{"formula": "Nb3GaC2", "sg": "P63/mmc", "xc": "r2SCAN+rVV10", "magnetic moment [μB/formula unit]": 0.00}
{"formula": "Ce3Pd3Bi4", "sg": "I-43d", "xc": "revPBE", "remark": "in its own antiferromagnetic order", "magnetic moment per formula unit [μB]": 0.00}
{"formula": "Pt3AlNi4", "sg": "Pmm2", "xc": "MGGAC", "remark": "another spin order may be lower", "magnetic moment [μB per formula unit]": 3.52}
{"formula": "MnFe3Sn2F12", "sg": "C2", "xc": "r2SCAN", "remark": "another spin order may be lower", "net magnetic moment [μB per formula unit]": 17.00}
{"formula": "Sr5GeP2", "sg": "P212121", "xc": "r2SCAN", "net moment [μB per formula unit]": 0.00}
{"formula": "Ba4PtHg3", "sg": "Im-3m", "xc": "r2SCAN+rVV10", "total spin moment [μB/formula unit]": 0.00}
{"formula": "MgSiF6", "sg": "Pn-3", "xc": "r2SCAN", "net moment [μB per formula unit]": 0.00}
{"formula": "YCo2P2", "sg": "I4/mmm", "xc": "r2SCAN", "remark": "the magnetic order is undecided", "total magnetic moment [μB/formula unit]": 0.00}
{"formula": "AgScV2O6", "sg": "P4/mmm", "xc": "PBE", "remark": "doubtful; another spin order may be lower", "net magnetic moment per formula unit [μB]": 1.83}
{"formula": "tetrataenite (NiFe)", "xc": "WC", "net magnetic moment [μB per formula unit]": 3.13}
{"formula": "Cs3W2Br9", "sg": "R3m", "xc": "r2SCAN+rVV10", "net magnetic moment [μB/formula unit]": 4.00}
{"formula": "W2VSnS8", "sg": "Imm2", "xc": "HSE12s", "remark": "another spin order may be lower", "total spin moment per formula unit [μB]": 1.39}